DFT results

Cu2Ni4Pd in Cm by PBEsol (remark: another spin order may be lower) -> net magnetic moment per formula unit 2.14 μB
CaMg4Zn in Pmma by r2SCAN -> net magnetic moment per formula unit 0.00 μB
AgPbF6 in P-1 by HSE06 -> net magnetic moment per formula unit 0.00 μB
K₂FeO₃ in C2/c by r2SCAN -> net magnetic moment per formula unit 0.00 μB